First-principles data

- SrGa4 (I4/mmm), (101) surface, ending in Sr over Ga and, on the other side, ending in Ga over Ga and Ga: r2SCAN meta-GGA average surface energy 0.87 J m⁻², mean surface stress (f<sub>xx</sub> + f<sub>yy</sub>)/2 (tension positive) 1.2 N/m
- L21 AlCo<sub>2</sub>Ti (1 0 0), top layer 2 Co, then TiAl and, on the other side, top layer TiAl, then 2 Co: r2SCAN meta-GGA average surface energy 2.94 J m⁻², mean surface stress (f<sub>xx</sub> + f<sub>yy</sub>)/2 (tension positive) 3.1 N/m